Computed values

crystal & space group & theory & mean electron effective mass [m_e] \\
\hline
TlInP$_2$S$_6$ & P$\bar{1}$ & r2SCAN+rVV10 & 0.83 \\
LaAt3 & Cmcm & r2SCAN+rVV10 & 1.40 \\